At the r²SCAN+rVV10 level, the (010) surface plane of SrCaMgP2 [#36] shows a surface energy per unit area of 1.05 J/m^2.